{"compound": "rhombohedral Mn-Fe-Pt-Ni compound MnFe₂PtNi₁₂", "space_group": "R-3m", "method": "PBEsol", "cell volume (hexagonal axes, Z = 3) [Å³]": 525.7}
{"compound": "trigonal Mg₃Cd₂ZnO₆ (magnesium cadmium zinc oxide)", "space_group": "P3m1", "method": "MACE-MPA-0+D3(BJ) (machine-learned potential)", "cell volume (Z = 1) [Å³]": 160.1, "volume per atom [Å³]": 13.34}
{"compound": "monoclinic I1 Se1 Ti1", "space_group": "P2₁/m", "method": "r²SCAN+rVV10", "cell volume [Å³]": 162.3, "number of atoms in the cell": 6}
{"compound": "Pb3HgTe4", "space_group": "P4/mmm", "method": "r2SCAN", "cell volume [Å³]": 267.0, "number of atoms in the cell": 8, "volume per atom [Å³]": 33.37}
{"compound": "cubic MgZnRb₂F₆ (magnesium zinc rubidium fluoride)", "space_group": "Fm-3m", "method": "vdW-DF3-opt1", "cell volume [Å³]": 541.6, "number of atoms in the cell": 40, "volume per atom [Å³]": 13.54}
{"compound": "orthorhombic Br1 H2 Li1 O1", "space_group": "Cmcm", "method": "PBEsol", "cell volume (Z = 8) [Å³]": 489.0, "volume per atom [Å³]": 12.23}
{"compound": "L10 AgAu", "method": "r2SCAN", "cell volume [Å³]": 34.80, "number of formula units Z": 1}
{"compound": "monoclinic ordered Zr₀.₅Ti₀.₅I₂", "space_group": "Cm", "method": "MACE-MPA-0+D3(BJ) (machine-learned potential)", "cell volume [Å³]": 370.6, "number of atoms in the cell": 12}
{"compound": "rhombohedral Br4 Fr4 I1 Tl1", "space_group": "R3m", "method": "r2SCAN", "cell volume (hexagonal axes) [Å³]": 1274, "number of atoms in the cell": 30}
{"compound": "tetragonal CuAlI₄ (copper aluminum iodide)", "space_group": "P-42c", "method": "PBE", "cell volume [Å³]": 473.9, "number of atoms in the cell": 12}
{"compound": "tetragonal Al1 Ge1 Na1 Te4", "space_group": "I-4", "method": "r²SCAN+rVV10", "cell volume (14 atoms) [Å³]": 470.5}
{"compound": "Zr4VRu5", "space_group": "P4/mmm", "method": "r2SCAN", "cell volume [Å³]": 165.6, "number of formula units Z": 1}
{"compound": "orthorhombic BiTaO₄ (bismuth tantalum oxide)", "space_group": "Pmn2₁", "method": "SevenNet-0 (machine-learned potential)", "cell volume (12 atoms) [Å³]": 176.8}
{"compound": "HfZr2Fe9", "space_group": "R-3m", "method": "PET-OMat-S (machine-learned potential)", "cell volume (hexagonal axes) [Å³]": 494.5, "number of formula units Z": 3}
{"compound": "trigonal Mg₂SnAs₂ (magnesium tin arsenide)", "space_group": "P-3m1", "method": "r²SCAN+rVV10", "cell volume (Z = 1) [Å³]": 117.6, "volume per atom [Å³]": 23.52}
{"compound": "cubic PbF₂", "method": "MS2", "cell volume (Z = 4) [Å³]": 203.7, "volume per atom [Å³]": 16.98}
{"compound": "hexagonal Ba4 Cl6 O1", "space_group": "P6₃mc", "method": "r²SCAN+rVV10", "cell volume (Z = 2) [Å³]": 644.4}
{"compound": "tetragonal AgCuIn₂Te₄ (silver copper indium telluride)", "space_group": "I-42m", "method": "r²SCAN+rVV10", "cell volume [Å³]": 505.1, "number of atoms in the cell": 16}
{"compound": "tetragonal Cd1 Se1 Te2 Zn2", "space_group": "I-4m2", "method": "PET-OMAD-S (machine-learned potential)", "cell volume [Å³]": 335.4, "number of atoms in the cell": 12}
{"compound": "monoclinic La-Cu-Ag compound La₈Cu₂Ag", "space_group": "C2/m", "method": "PET-OMat-S (machine-learned potential)", "cell volume [Å³]": 677.7, "number of atoms in the cell": 22}
{"compound": "trigonal MgBeZnTe₃ (magnesium beryllium zinc telluride)", "space_group": "P3m1", "method": "HSE06", "cell volume (6 atoms) [Å³]": 169.0}
{"compound": "hexagonal Al1 B1 P2", "space_group": "P-6m2", "method": "rVV10", "cell volume [Å³]": 85.52, "number of formula units Z": 1}
{"compound": "tetragonal Mg-Sc-Ru compound MgSc₃Ru₂", "space_group": "P4/mmm", "method": "PET-OMat-S (machine-learned potential)", "cell volume [Å³]": 114.9, "number of atoms in the cell": 6, "volume per atom [Å³]": 19.15}
{"compound": "trigonal Br1 I2 K3", "space_group": "P-3m1", "method": "SevenNet-l3i5 (machine-learned potential)", "cell volume (Z = 1) [Å³]": 261.6}